Computed values

| Formula | Symmetry | Method | Result |
|---|---|---|---|
| tetragonal Sr3PbCl8 | I4/mmm, No. 139 | r²SCAN+rVV10 | effective mass of electrons in the (001) plane 0.76 m₀; electron effective mass along [001] 8.6 m₀ |
| orthorhombic BaCuCmTe3 | Cmcm, No. 63 | r²SCAN+rVV10 | electron effective mass along a 0.24 m₀; electron m* (∥ b) 0.83 m₀; electron effective mass along [001] 1.5 m₀ |
| C16H16O7 | Fdd2 | r²SCAN+rVV10 | electron effective mass along [001] 2.4 m₀; electron m* (∥ b) 3.6 m₀; electron effective mass along a 7.2 m₀ |
| monoclinic Rb2LaPuTe4 | P2/m, No. 10 | r²SCAN+rVV10 | electron m* (∥ b) 3.1 m₀ |
| orthorhombic KCuAlF6 | Pnma, No. 62 | DFT (r2SCAN) | electron effective mass along a 7.9 m₀; electron m* (∥ b) 30 m₀; electron effective mass along [001] 33 m₀ |
| monoclinic Rb3NpF6 | C2, No. 5 | DFT (r2SCAN) | effective mass of conduction electrons along a direction inclined 2° to the reciprocal lattice vector a* 0.52 m₀; electron m* (∥ b) 0.57 m₀; electron mass 2° off the c-axis 0.58 m₀ |
| triclinic Rb2CuPu3O12 | P-1, No. 2 | DFT (r2SCAN) | electron m* at 13° relative to the a axis 1.8 m₀; electron effective mass at 23° from [1−1−1] 3.4 m₀; electron effective mass in a direction tilted 15 degrees from the perpendicular to the ab plane 6.2 m₀ |
| monoclinic C4H17N2O12P3Zn2 | Pc, No. 7 | r²SCAN+rVV10 | electron m* (∥ b) 0.72 m₀; electron effective mass at 18° from [101] 1.0 m₀; electron effective mass at 2° from [10−1] 1.2 m₀ |
| monoclinic C13H17NO | P2_1, No. 4 | r²SCAN+rVV10 | electron effective mass along a 2.8 m₀; electron m* (∥ b) 15 m₀ |
| orthorhombic Rb4Ag2SbAs | Amm2, No. 38 | r²SCAN+rVV10 | electron effective mass along a 0.24 m₀; electron m* (∥ b) 0.60 m₀; electron effective mass along [001] 0.90 m₀ |
| monoclinic CsK3Bi2O5 | Cm, No. 8 | DFT (r2SCAN) | electron effective mass at 15° from [101] 1.0 m₀; electron effective mass at 5° from [10−1] 1.4 m₀; electron m* (∥ b) 2.3 m₀ |
| orthorhombic C2H8I3NSn | Pna2_1, No. 33 | r²SCAN+rVV10 | electron effective mass along a 0.94 m₀; electron m* (∥ b) 2.1 m₀; electron effective mass along [001] 3.9 m₀ |
| rhombohedral NpZn3As3 | R-3, No. 148 | DFT (r2SCAN) | effective mass of electrons in the (001) plane 0.30 m₀; electron effective mass along [001] 1.0 m₀ |
| orthorhombic BaGdCuTe3 | Cmcm, No. 63 | r²SCAN+rVV10 | electron effective mass along a 0.28 m₀; electron m* (∥ b) 0.86 m₀; electron effective mass along [001] 1.2 m₀ |
| trigonal TlGaTeO6 | P-31c, No. 163 | DFT (r2SCAN) | effective mass of electrons in the (001) plane 0.20 m₀; electron effective mass along [001] 0.19 m₀ |
| triclinic C19H17NaO19Zn3 | P1, No. 1 | r²SCAN+rVV10 | electron effective mass along a 16 m₀; effective electron mass at 11° to the b* axis 29 m₀ |
| orthorhombic Ba2UN3 | Cmme, No. 67 | DFT (r2SCAN) | electron m* (∥ b) 0.76 m₀; electron effective mass along [001] 0.99 m₀; electron effective mass along a 2.5 m₀ |
| CeCdV2O8 | I-4m2 | DFT (r2SCAN) | electron effective mass along [001] 15 m₀ |
| TlHgI | P4/nmm | r²SCAN+rVV10 | effective mass of electrons in the (001) plane 0.20 m₀; electron effective mass along [001] 0.18 m₀ |
| hexagonal Cs3B6H12Se4Br | P6_3mc, No. 186 | DFT (r2SCAN) | effective mass of electrons in the (001) plane 2.0 m₀; electron effective mass along [001] 2.4 m₀ |
| tetragonal Ce4ThO10 | I4/m, No. 87 | DFT (r2SCAN) | effective mass of electrons in the (001) plane 17 m₀; electron effective mass along [001] 21 m₀ |
| monoclinic Ba4PtRe2O12 | C2/m, No. 12 | DFT (r2SCAN) | electron m* (∥ b) 0.98 m₀; electron mass 6° off the c-axis 1.4 m₀; effective mass of conduction electrons along a direction inclined 6° to the reciprocal lattice vector a* 3.4 m₀ |
| triclinic Fe7Ti5O18 | P1, No. 1 | r²SCAN+U | electron m* (∥ b) 20 m₀ |
| monoclinic La2NH3 | C2/m, No. 12 | DFT (r2SCAN) | electron effective mass along [001] 0.58 m₀; electron m* (∥ b) 1.7 m₀; electron effective mass perpendicular to the bc plane 1.8 m₀ |
| C16H10F4I2N6O2 | P-1 | r²SCAN+rVV10 | electron effective mass along a 2.0 m₀; effective electron mass along b* 16 m₀; electron mass 2° off the c-axis 42 m₀ |
| tetragonal Rb2SrV4O12 | P4/nbm, No. 125 | DFT (r2SCAN) | effective mass of electrons in the (001) plane 4.1 m₀; electron effective mass along [001] 7.0 m₀ |
| monoclinic KLuGe2O6 | C2/c, No. 15 | DFT (r2SCAN) | electron effective mass in a direction tilted 4 degrees from the perpendicular to the ab plane 0.39 m₀; electron m* at 4° relative to the a axis 0.47 m₀; electron m* (∥ b) 0.52 m₀ |
| monoclinic Cd2(SeO4)(OH)2 | C2/c, No. 15 | DFT (r2SCAN) | electron m* (∥ b) 0.36 m₀; effective mass of electrons along the ab-plane normal 0.38 m₀; electron effective mass along a 0.40 m₀ |
| monoclinic Cu2HgSiTeS3 | Cm, No. 8 | DFT (r2SCAN) | electron m* at 4° relative to the a axis 0.16 m₀; electron m* (∥ b) 0.21 m₀; electron effective mass in a direction tilted 4 degrees from the perpendicular to the ab plane 0.27 m₀ |
| Ra2TeF2 | I4/mmm | r²SCAN+rVV10 | effective mass of electrons in the (001) plane 0.88 m₀; electron effective mass along [001] 0.50 m₀ |
| orthorhombic potassium tetraselenotungstate | Pnma, No. 62 | r²SCAN+rVV10 | electron m* (∥ b) 0.53 m₀; electron effective mass along [001] 1.2 m₀; electron effective mass along a 1.8 m₀ |
| trigonal Al2TeO6 | P321, No. 150 | DFT (r2SCAN) | effective mass of electrons in the (001) plane 0.44 m₀; electron effective mass along [001] 0.59 m₀ |